r²SCAN+rVV10 predicts that orthorhombic Bi2GeO5 (Pnma) has a net moment of 0.00 μB/formula unit.
r²SCAN+U predicts that Tl2MgCoF6 (Fm-3m) has a net moment of 0.00 μB/formula unit.
HSE06+D3 gives Ag2GeSe2S (Cmc21) a net moment of 0.00 μB/formula unit.
r2SCAN meta-GGA gives tetragonal Y5Pd2Pb (I4/mcm) a net moment of 0.00 μB/formula unit.
GGA-PBE predicts that tetragonal PbRu2SnO6 (P4/mmm) (remark: another spin order may be lower) has a net moment of 3.01 μB/formula unit.
GGA-PBE predicts that rhombohedral CrNbCN (R3m) (remark: another spin order may be lower) has a net moment of 1.93 μB/formula unit.
GGA-PBEsol gives trigonal LiCrS2 (P-3m1) (remark: not the ground state) a net moment of 3.0 μB/formula unit.
SCAN predicts that W2RuCo3 (R-3m) (remark: another spin order may be lower) has a net moment of 5.02 μB/formula unit.
r²SCAN+rVV10 gives AgGaNb2S5 (P21/m) a net moment of 0.00 μB/formula unit.
r2SCAN meta-GGA predicts that tetragonal EuYPb6 (P4/mmm) has a net moment of 0.00 μB/formula unit.
r2SCAN meta-GGA gives tetragonal Cs2ZrSeCl4 (P4/mmm) a net moment of 0.00 μB/formula unit.
GGA-PBEsol gives tetragonal NbV2O6 (P4_2/mnm) (remark: another spin order may be lower) a net moment of 3.00 μB/formula unit.
GGA-PBE predicts that spinel sodium tungstate has a net moment of 0.00 μB/formula unit.
r2SCAN meta-GGA gives tetragonal PtZn15Sn8Si8P32 (P-4) a net moment of 0.00 μB/formula unit.
r2SCAN meta-GGA predicts that CuW2N3 (P63/mmc) has a net moment of 0.00 μB/formula unit.
r2SCAN meta-GGA predicts that orthorhombic GaTiTaO6 (Pna2_1) has a net moment of 0.00 μB/formula unit.